Simulation summary

When Ho_Cs in Cs3AsS4 [Pnma] (crystallographic site 8d, x/a = 0.04, y/b = 0.54, z/c = 0.3) is calculated with r²SCAN+rVV10 with HSE06 band edges (remark: further charges may be stable; 4f levels left out), the (+/2+) level relative to the valence band maximum is 1.74 eV, the (+/2+) level's depth below the conduction band minimum is 1.73 eV, the (0/+) level relative to the valence band maximum is 1.95 eV and the (0/+) level's depth below the conduction band minimum is 1.52 eV.
We ran r²SCAN+U on Mn3Fe2Sb(PO4)6 [P1] and found that its bulk modulus is 125 GPa.
We ran DFT-r2SCAN on Ti2Fe3Zn [P63/mmc] and found that its plasma frequency ω_p is 3.55 eV, its RMS Fermi velocity is 2.98 ×10⁵ m/s, its resistivity–mean free path product (ρλ) is 13.2 ×10⁻¹⁶ Ω m², its lowest Drude plasma frequency is 3.00 eV, its maximum plasma energy ħω_p is 4.45 eV and its ρλ product along the best axis is 9.30 ×10⁻¹⁶ Ω m².
We ran DFT-r2SCAN on Ba3SrS2H4 [Cm] and found that its bulk modulus is 37 GPa.
We ran DFT-HSE06 on Zr_Y in SrY2Si3O10 [P-1] (crystallographic site 2i, (x, y, z) = (0.34, 0.24, 0.69)) and found that its (0/+) level relative to the valence band maximum is 5.45 eV, its (0/+) level's depth below the conduction band minimum is 1.37 eV, its (-/0) level relative to the valence band maximum is 6.36 eV, its (-/0) level's depth below the conduction band minimum is 0.46 eV, its (2-/-) level relative to the valence band maximum is 6.43 eV and its (2-/-) level's depth below the conduction band minimum is 0.39 eV.
When NaMnAs2O7 [C2] is calculated with r²SCAN+U, the energy above the convex hull is 0.0 meV atom⁻¹ and the mass density is 4.21 g/cc.
We ran r²SCAN+U+rVV10 on NaMn5Cl12 (sodium manganese chloride) [C2/m] and found that its net magnetic moment μ is 1.33 Bohr magnetons per atom.
When Ba2UNpO6 (barium uranium neptunium oxide) [P-1] is calculated with r²SCAN+U shifted to the HSE06 gap, the calculated absorption onset relative to the band gap is 0.36 eV, the 589 nm absorption coefficient due to k-conserving transitions is 0.16 per μm and the ideal PCE at 0.5 μm absorber thickness (direct transitions only) is 14.5 %.
When K2CdSnS4 [I-42m] (at 6 GPa) is calculated with r²SCAN+D3(BJ)-ATM, the calculated band gap E_g is 2.81 eV. Experiment gives K2CdSnS4 (monoclinic) at ambient pressure a band gap of 2.2 eV.
We ran r²SCAN+SOC on CuMnIn2Te4 (copper manganese indium telluride) [I-42m] and found that its Te orbital magnetic moment (spin quantization axis along c) is 0.002 μB and its orbital moment per Te atom (M ∥ a) is 0.000 μB.
When orthorhombic La2Ti2O7 [Cmc21] is calculated with DFT-r2SCAN (remark: signs depend on the cell's orientation), the linear electro-optic coefficient r33 is -16.7 pm/V, the linear electro-optic coefficient r51 is -16.1 pm/V, the linear electro-optic coefficient r13 is -11.9 pm/V, the linear electro-optic coefficient r23 is -3.63 pm/V and the linear electro-optic coefficient r42 is 2.41 pm/V.
When P42/mnm MgF2(110) on F-43m InP(110) is calculated with r²SCAN+rVV10 with HSE06 band edges, the valence-band offset (film minus the substrate) is -6.01 eV and the conduction-band offset (film minus the substrate) is 2.24 eV.
When Mg2Pd8Sb (magnesium palladium antimonide) [C2/m] is calculated with DFT-r2SCAN, the reflectivity for light of wavelength 450 nm is 53 %, the reflectivity for light of wavelength 550 nm is 58 %, the reflectivity for light of wavelength 633 nm is 61 % and the reflectivity for light of wavelength 650 nm is 61 %.
We ran MACE-MPA-0 (a learned potential that was trained on PBE), at its own relaxed structure and not DFT's on beta-Ti3Au [Pm-3n] and found that its heat of formation is -0.36 eV/atom.
When LiBO2 [I-42d] is calculated with Boltzmann equation in r²SCAN+rVV10, the fraction of the phonon thermal conductivity carried by interband tunneling at 300 K (r2SCAN BTE) is 1.00 %, the highest-to-lowest directional ratio of lattice thermal conductivity κ_l at 300 K obtained by solving the BTE with r2SCAN force constants is 1.10, the 300 K lattice thermal conductivity (LTC) in the lowest-κ direction from r2SCAN Boltzmann transport calculations is 36.10 W m-1 K-1, the mean fractional phonon linewidth at T = 300 K from r²SCAN Boltzmann transport calculations is 0.80 % and the mean phonon thermal conductivity κ_ph at 300 K calculated using r2SCAN with van der Waals corrections is 37.0 W m-1 K-1.
When Ti9Au2Si2C6 [R-3m] is calculated with DFT-r2SCAN, the heat of formation is -0.87 eV/atom.